[HSE06] monoclinic ZrO2 (space group P21/c), Cl on O's site next to N on O's site (remark: the host may rearrange around Cl_O–N_O(+2)): metastable (+/2+) charge transition level above the VBM = 2.19 eV, metastable (+/2+) charge transition level below the CBM = 3.02 eV
[r2SCAN] Mg2Ag4Zn (space group Cmmm): DOS(E_F) = 0.30 per eV per atom